dysprosium digermanate in Fd-3m, No. 227
functional: HSE06 hybrid DFT
remark: without spin-orbit coupling
complexity factor of the holes in HSE06: 8.6
hole mass in HSE06, in the lightest direction: 2.33 mₑ
hole mass in HSE06, in the heaviest direction: 2.33 mₑ
least vertical distance from the holes' band to the next, near its edge, in HSE06: 0.00 eV
assured complexity factor of the holes in HSE06: 8.6
assured density-of-states mass of the holes in HSE06: 9.82 mₑ